Computed values

| Crystal | Symmetry | System | Method | Plasma energy of the free electrons [eV] |
|---|---|---|---|---|
| NaLi2Ge | Fm-3m | - | r²SCAN, from the optical spectrum | 4.93 |
| InNbTe2 | P-6m2 | - | r²SCAN, from the optical spectrum | 2.87 |
| Nb3Hf2 | No. 139 | wavelength: 633, thickness: 10 | PBE, from the optical spectrum | 5.95 |
| Zn2Ni12P7 | No. 148 | - | r²SCAN, from the optical spectrum | 4.31 |
| Ti5Ga2C3 | R-3m | - | r²SCAN, from the optical spectrum | 3.58 |
| SnIn4 | No. 156 | wavelength: 633, thickness: 10 | PBEsol, from the optical spectrum | 8.58 |
| Cu2Ca3NaO6 | No. 8 | wavelength: 633, thickness: 10 | PBEsol, from the optical spectrum | 2.81 |
| Ag3Mg5Sb | No. 193 | - | r²SCAN, from the optical spectrum | 5.28 |
| SrHgTl2 | P4/mmm | - | r²SCAN, from the optical spectrum | 6.96 |
| Pd3ZnIn2 | P-3m1 | - | r²SCAN, from the optical spectrum | 7.96 |
| SbP | No. 160 | - | r²SCAN, from the optical spectrum | 1.96 |
| Mn5Si3-type Y5Si3 | - | wavelength: 633, thickness: 10 | r²SCAN, from the optical spectrum | 1.74 |
| SnSrSb2 | No. 123 | - | r²SCAN+rVV10, from the optical spectrum | 6.84 |
| CdNiCa2 | No. 63 | - | r²SCAN, from the optical spectrum | 3.56 |
| GaCuCa | No. 62 | - | r²SCAN+rVV10, from the optical spectrum | 4.17 |